Computed values

tetragonal Ba4AsTe2Br (I4/mmm, #139) was studied in r2SCAN+rVV10, where its net moment equals 0.00 μB/formula unit. orthorhombic RbMgNpTe3 (Cmcm, #63) was studied in r2SCAN+rVV10, where its net moment per formula unit equals 4.00 μB. tetragonal Rb4IO5 (I4, #79) was studied in r2SCAN, where its net magnetic moment per f.u. equals 0.00 Bohr magnetons. Within r2SCAN, tetragonal LiHfON (P4/mmm, #123) is found to have a net magnetic moment per f.u. of 0.00 Bohr magnetons. tetragonal La2Fe3AuSi4 (P-4m2, #115) was studied in PBE (remark: not the ground state), where its total magnetic moment equals 1.17 μB/formula unit. orthorhombic KCuZrS3 (Cmcm, #63) was studied in r2SCAN+rVV10, where its total magnetic moment equals 0.00 μB/formula unit. Within r2SCAN, tetragonal Hf5Mn4Ru (P4/mmm, #123) (remark: another spin order may be lower) is found to have a net magnetic moment of 9.59 μB per formula unit. Within r2SCAN, trigonal ScHf2N (P3m1, #156) (remark: the magnetic order is undecided) is found to have a total spin moment per formula unit of 0.02 μB. Within r2SCAN, NbRu6Al5 (Immm) is found to have a total magnetic moment of 0.00 μB per formula unit. tetragonal Pd3Te (I-4, #82) was studied in r2SCAN, where its total magnetization equals 0.00 μB per formula unit. KSm63 (Fm-3m) was studied in r2SCAN (remark: 4f moments left out), where its net moment equals 0.00 μB/formula unit. Within r2SCAN, orthorhombic Sr3Cu4Ge4 (Immm, #71) is found to have a magnetic moment per formula unit of 0.00 μB. Within HSE06, monoclinic Li5Ag3Ti4O12 (C2/m, #12) is found to have a total spin moment of 0.00 μB per formula unit. Sr3Ga2As4 (C2/c) was studied in r2SCAN+rVV10, where its total magnetic moment equals 0.00 μB/formula unit. Within r2SCAN, Sr3MgZn3 (Cmcm) is found to have a total magnetization of 0.34 μB per formula unit. monoclinic Ag2HgSiSe2S2 (C2, #5) was studied in HSE06, where its total magnetic moment per formula unit equals 0.00 μB. RbCuSe (P4/nmm) was studied in r2SCAN, where its net magnetic moment equals 0.00 μB/formula unit. triclinic La6PtI10 (P-1, #2) was studied in r2SCAN+rVV10, where its total magnetic moment per formula unit equals 0.00 μB. Within optB86b-vdW, triclinic AsTeSe (P1, #1) is found to have a magnetic moment per formula unit of 0.00 μB. Within r2SCAN+D4, monoclinic Ta2O4(TeO3) (C2, #5) is found to have a magnetic moment of 0.00 μB per formula unit. Within r2SCAN+U, pyrochlore FeF3 is found to have a total magnetic moment per formula unit of 0.00 μB. trigonal MgMn2P2 (P-3m1, #164) was studied in MVS (remark: other calculations of this phase find no net moment), where its total spin moment equals 4.64 μB per formula unit. CsCl-type TiAu was studied in PBEsol (remark: another spin order may be lower), where its total magnetic moment equals 0.79 μB/formula unit. cubic Ca3GaN (Pm-3m, #221) was studied in r2SCAN, where its total spin moment equals 0.00 μB per formula unit.